## PrCeGeBr2 (P3m1, trigonal)
r²SCAN+rVV10 results
Ge-site V_zz: -0.74 ×10²¹ V/m²
asymmetry parameter of the electric field gradient at Ge: 0.16
modulus of the germanium nuclear quadrupole coupling e²Qq/h: 3.50 MHz
highest NQR transition frequency for Ge: 0.582 MHz

## NpLuPO (Pmc2_1, orthorhombic)
DFT-r2SCAN results
Lu-site V_zz: 14.5 ×10²¹ V/m²
asymmetry parameter of the electric field gradient at Lu: 0.96
modulus of the lutetium nuclear quadrupole coupling e²Qq/h: 1228 MHz
highest NQR transition frequency for Lu: 237 MHz
P-site V_zz: 0.84 ×10²¹ V/m²
asymmetry parameter of the electric field gradient at P: 0.17

## Sc4B3C4 (Cmmm, orthorhombic)
DFT-r2SCAN results
bulk modulus B: 153 GPa

## Bi2Sr2Ba (P-3m1, trigonal), in the BaSr2Sb2 lattice
DFT-PBEsol results
remark: doubtful
relative permittivity ε_r (electronic contribution, averaged over directions): 11.51
n_∞ (orientational average): 3.392

## CdCl2-type MnCl2
r²SCAN+U+rVV10 results
Mn root mean square displacement (1D RMSD) at 298 K: 0.131 Å
Cl root mean square displacement (1D RMSD) at 298 K: 0.126 Å

## Mg2Au4SiGeS6Se2 (Cm, monoclinic)
PET-MAD-S 1.6 (machine-learned potential) results
ΔE_f: -0.53 eV per atom

## HfNbGaC (P-3m1)
DFT-HSE06 results
wavenumber of the lowest-lying optical phonon at the Brillouin zone centre (negative if imaginary): 68.13 cm-1

## scheelite-type MoBaO4 (I4_1/a, tetragonal), neutral vacant O site (Va_O), O-rich
DFT-r2SCAN results
unrelaxed E_form: 5.50 eV
net magnetic moment change Δμ: 0.0 Bohr magnetons

## PtPd2Sc4 (R-3m, rhombohedral)
DFT-r2SCAN results
Drude plasma frequency: 3.42 eV
Fermi-surface rms average of v_F: 3.77 ×10⁵ m/s
ρ_0λ product: 16.8 ×10⁻¹⁶ Ω m²
smallest principal plasma frequency: 3.28 eV
ω_p,max: 3.49 eV
ρλ product along the best axis: 16.1 ×10⁻¹⁶ Ω m²

## HgLi2Br4 (I-4, tetragonal)
r²SCAN+rVV10 results
Li–Br nearest-neighbor distance: 2.51 Å
Hg–Br nearest-neighbor distance: 2.65 Å

## CrLa2O6 (C2/c, monoclinic), absolute temperature 300 K
DFT-r2SCAN results
phonon frequency below which 90% of the heat is carried: 340 cm-1

## Sn8AlLa2 (P4/mmm, tetragonal)
DFT-r2SCAN results
electron occupation of the 5d subshell per lanthanum atom: 2.3
E_F-referenced center of mass of the occupied La 5d partial DOS: -2.82 eV
electron occupation of the 4f subshell per lanthanum atom: 0.2
E_F-referenced center of mass of the occupied La 4f partial DOS: -1.22 eV
electron occupation of the 3p subshell per aluminum atom: 2.0
E_F-referenced center of mass of the occupied Al 3p partial DOS: -5.08 eV